Computed values

At the PET-OMat-S (machine-learned potential) level, orthorhombic AlGaSb₂ [C222] shows a volume of the unit cell of 192.0 Å³ and a number of formula units Z of 2.

According to PET-OMat-S (machine-learned potential), Heusler Co₂FeIn has a volume of the unit cell of 213.0 Å³, a number of formula units Z of 4 and a volume per atom of 13.32 Å³.

At the PET-OMat-S (machine-learned potential) level, orthorhombic As₄Bi₅Se [Immm] shows a volume of the unit cell of 555.1 Å³ and a number of formula units Z of 2.

At the PET-MAD-S 1.6 (machine-learned potential) level, tetragonal AgAu₂Cd [P4/mmm] shows a volume of the unit cell of 72.86 Å³ and a number of atoms in the cell of 4.

At the r2SCAN+rVV10 level, orthorhombic Pd₂Ta [Immm] shows a volume of the unit cell (Z = 2) of 92.85 Å³.

At the PET-OMat-S (machine-learned potential) level, layered lithium niobite shows a volume of the unit cell of 78.82 Å³, a number of formula units Z of 2 and a volume per atom of 9.853 Å³.

At the SCC-DFTB (tight binding) level, silicon-II shows a volume of the unit cell of 66.43 Å³ and a number of atoms in the cell of 4.

According to HSE06, orthorhombic H₂INa₃ [Immm] has a volume of the unit cell (Z = 2) of 246.0 Å³.

According to PET-OMat-S (machine-learned potential), Ti2Bi [I4/mmm] has a volume of the unit cell of 248.3 Å³ and a number of atoms in the cell of 12.

According to r²SCAN, tetragonal BaK₂O₄Pt [I4̄m2] has a volume of the unit cell (16 atoms) of 277.2 Å³.

According to r2SCAN+U, orthorhombic KNiO₅Y₂ [Pnma] has a volume of the unit cell of 475.6 Å³ and a number of atoms in the cell of 36.

According to SevenNet-l3i5 (machine-learned potential), TiZn [P4/mmm] (remark: doubtful: it relaxed to a cell whose proportions differ from the given one's by over 8%) has a volume of the unit cell (Z = 1) of 31.04 Å³ and a volume per atom of 15.52 Å³.

At the r²SCAN level, monoclinic AsCaPZn₂ [P2/m] shows a volume of the unit cell (10 atoms) of 199.0 Å³ and a volume per atom of 19.90 Å³.

According to PBE+D3, double perovskite BiCl₆Cs₂Cu has a volume of the unit cell of 1188 Å³ and a number of formula units Z of 4.

According to r²SCAN, CGaMo₂ MAX phase has a volume of the unit cell (Z = 2) of 105.9 Å³.

According to r²SCAN, monoclinic BaHf₂O₆Pb [Cm] has a volume of the unit cell of 286.1 Å³ and a number of atoms in the cell of 20.